First-principles data

With r2SCAN+rVV10, we obtain for Ho3AsSeS (C2/m) a reflectance contrast between polarisations at 633 nm of 6 points and a red-green coordinate a* minus yellow-blue coordinate b* of 51.